Computed values

r2SCAN+U run on β-Mn2V2O7 [C2/m] finished: energy of a vacancy of O in a face = 4.54 eV
r2SCAN run on sodium potassium niobate [Amm2, No. 38], element: O finished: energy of a vacancy of O in a face = 5.54 eV